First-principles data

We ran r2SCAN meta-GGA on monoclinic MgPt3Si in Cm and found that its energy above hull is 87 meV/atom, its cohesive energy is 5.42 eV/atom, its states at Fermi level is 0.27 per eV per atom, its unenhanced Sommerfeld coefficient is 3.20 mJ/(mol K²), its density is 12.73 g/cm³ and its formation energy with spin-orbit coupling is -0.700 eV/atom. We ran r2SCAN+rVV10 on triclinic RbAg2ReCl8 in P-1 and found that its energy above hull is 53 meV/atom, its cohesive energy is 3.18 eV/atom, its states at Fermi level is 0.23 per eV per atom, its unenhanced Sommerfeld coefficient is 6.6 mJ/(mol K²), its density is 4.24 g/cm³ and its formation energy with spin-orbit coupling is -1.035 eV/atom. We ran r2SCAN meta-GGA on orthorhombic SrMg4Ir in Pmma and found that its energy above hull is 8 meV/atom, its cohesive energy is 2.88 eV/atom, its states at Fermi level is 0.48 per eV per atom, its unenhanced Sommerfeld coefficient is 6.84 mJ/(mol K²), its density is 4.27 g/cm³ and its formation energy with spin-orbit coupling is -0.247 eV/atom. When rhombohedral Fe6CoPd12 in R-3 is calculated with r2SCAN meta-GGA, the energy above hull is 62 meV/atom, the cohesive energy is 4.42 eV/atom, the states at Fermi level is 0.63 per eV per atom, the unenhanced Sommerfeld coefficient is 28.3 mJ/(mol K²) and the density is 10.37 g/cm³. When Y3PtAl3Si2 in P-62m is calculated with r2SCAN meta-GGA, the energy above hull is 0.0 meV/atom, the cohesive energy is 5.18 eV/atom, the states at Fermi level is 0.41 per eV per atom, the unenhanced Sommerfeld coefficient is 8.64 mJ/(mol K²), the density is 5.71 g/cm³ and the formation energy with spin-orbit coupling is -0.941 eV/atom. We ran r2SCAN meta-GGA on trigonal Rb3AgZn2F9 in P-3m1 and found that its energy above hull is 18 meV/atom, its cohesive energy is 3.61 eV/atom, its states at Fermi level is 0.17 per eV per atom, its unenhanced Sommerfeld coefficient is 6.0 mJ/(mol K²) and its density is 5.01 g/cm³. We ran r2SCAN meta-GGA on ScZrNi2 in Amm2 and found that its energy above hull is 15 meV/atom, its cohesive energy is 5.20 eV/atom, its states at Fermi level is 0.62 per eV per atom, its unenhanced Sommerfeld coefficient is 5.84 mJ/(mol K²) and its density is 6.42 g/cm³. We ran r2SCAN meta-GGA on orthorhombic Sc2Pd3Si2 in Pbam and found that its energy above hull is 0.0 meV/atom, its cohesive energy is 5.22 eV/atom, its states at Fermi level is 0.30 per eV per atom, its unenhanced Sommerfeld coefficient is 4.97 mJ/(mol K²) and its density is 6.85 g/cm³. When rhombohedral Sr2ScNi9 in R-3m is calculated with r2SCAN meta-GGA, the energy above hull is 107 meV/atom, the cohesive energy is 4.17 eV/atom, the states at Fermi level is 0.61 per eV per atom, the unenhanced Sommerfeld coefficient is 17.4 mJ/(mol K²) and the density is 7.14 g/cm³. We ran r2SCAN meta-GGA on Ca2TaIr4Ga3 in P-4m2 and found that its energy above hull is 63 meV/atom, its cohesive energy is 5.56 eV/atom, its states at Fermi level is 0.41 per eV per atom, its unenhanced Sommerfeld coefficient is 9.7 mJ/(mol K²), its density is 11.05 g/cm³ and its formation energy with spin-orbit coupling is -0.638 eV/atom. We ran r2SCAN meta-GGA on orthorhombic La2PtCu in Pmc21 and found that its energy above hull is 13 meV/atom, its cohesive energy is 5.08 eV/atom, its states at Fermi level is 0.87 per eV per atom, its unenhanced Sommerfeld coefficient is 8.24 mJ/(mol K²), its density is 8.86 g/cm³ and its formation energy with spin-orbit coupling is -0.713 eV/atom. When orthorhombic GdYbSe3 in Cmcm is calculated with r2SCAN+rVV10, the energy above hull is 43 meV/atom, the cohesive energy is 4.95 eV/atom, the states at Fermi level is 0.36 per eV per atom, the unenhanced Sommerfeld coefficient is 4.25 mJ/(mol K²), the density is 7.42 g/cm³ and the formation energy with spin-orbit coupling is -2.032 eV/atom. We ran r2SCAN meta-GGA on monoclinic AgCu4F8 in C2/m and found that its energy above hull is 128 meV/atom, its cohesive energy is 3.52 eV/atom, its states at Fermi level is 0.86 per eV per atom, its unenhanced Sommerfeld coefficient is 26.4 mJ/(mol K²) and its density is 4.45 g/cm³. We ran r2SCAN meta-GGA on tetragonal Sc5BTe4 in I4/m and found that its energy above hull is 54 meV/atom, its cohesive energy is 4.70 eV/atom, its states at Fermi level is 0.34 per eV per atom, its unenhanced Sommerfeld coefficient is 8.0 mJ/(mol K²), its density is 5.20 g/cm³ and its formation energy with spin-orbit coupling is -1.156 eV/atom. When trigonal V3Te2Se4 in P3m1 is calculated with r2SCAN+rVV10, the energy above hull is 154 meV/atom, the cohesive energy is 4.07 eV/atom, the states at Fermi level is 0.12 per eV per atom, the unenhanced Sommerfeld coefficient is 2.52 mJ/(mol K²), the density is 5.83 g/cm³ and the formation energy with spin-orbit coupling is -0.665 eV/atom. When tetragonal MnCu12Ga3 in P4/mmm is calculated with r2SCAN meta-GGA, the energy above hull is 29 meV/atom, the cohesive energy is 3.73 eV/atom, the states at Fermi level is 0.29 per eV per atom, the unenhanced Sommerfeld coefficient is 10.9 mJ/(mol K²) and the density is 8.73 g/cm³. We ran r2SCAN meta-GGA on monoclinic Pd8AlBi2 in C2/m and found that its energy above hull is 41 meV/atom, its cohesive energy is 4.08 eV/atom, its states at Fermi level is 0.35 per eV per atom, its unenhanced Sommerfeld coefficient is 9.0 mJ/(mol K²), its density is 11.57 g/cm³ and its formation energy with spin-orbit coupling is -0.323 eV/atom. We ran r2SCAN meta-GGA on monoclinic Ca2YNi4Ga2 in C2/m and found that its energy above hull is 48 meV/atom, its cohesive energy is 4.02 eV/atom, its states at Fermi level is 0.62 per eV per atom, its unenhanced Sommerfeld coefficient is 13.23 mJ/(mol K²) and its density is 5.57 g/cm³. When orthorhombic LaCe3Se4 in Cmmm is calculated with r2SCAN+rVV10, the energy above hull is 1 meV/atom, the cohesive energy is 5.68 eV/atom, the states at Fermi level is 0.85 per eV per atom, the unenhanced Sommerfeld coefficient is 16.08 mJ/(mol K²) and the density is 6.63 g/cm³. When orthorhombic CrGa2Sb2 in Ibam is calculated with r2SCAN meta-GGA, the energy above hull is 117 meV/atom, the cohesive energy is 2.93 eV/atom, the states at Fermi level is 0.10 per eV per atom, the unenhanced Sommerfeld coefficient is 1.15 mJ/(mol K²), the density is 6.96 g/cm³ and the formation energy with spin-orbit coupling is -0.077 eV/atom. When trigonal Nb3Mn8Si in P3m1 is calculated with r2SCAN meta-GGA, the energy above hull is 150 meV/atom, the cohesive energy is 4.18 eV/atom, the states at Fermi level is 0.75 per eV per atom, the unenhanced Sommerfeld coefficient is 21.1 mJ/(mol K²) and the density is 7.49 g/cm³. When tetragonal YScMgCo in P4mm is calculated with r2SCAN meta-GGA, the energy above hull is 31 meV/atom, the cohesive energy is 3.82 eV/atom, the states at Fermi level is 0.31 per eV per atom, the unenhanced Sommerfeld coefficient is 2.92 mJ/(mol K²) and the density is 4.14 g/cm³. We ran r2SCAN meta-GGA on cubic Cu3Al in Pm-3n and found that its energy above hull is 51 meV/atom, its cohesive energy is 3.97 eV/atom, its states at Fermi level is 0.29 per eV per atom, its unenhanced Sommerfeld coefficient is 2.68 mJ/(mol K²) and its density is 7.39 g/cm³. When Ca2MgAu4Sn3 in P-4m2 is calculated with r2SCAN meta-GGA, the energy above hull is 69 meV/atom, the cohesive energy is 3.50 eV/atom, the states at Fermi level is 0.41 per eV per atom, the unenhanced Sommerfeld coefficient is 9.6 mJ/(mol K²), the density is 8.80 g/cm³ and the formation energy with spin-orbit coupling is -0.584 eV/atom.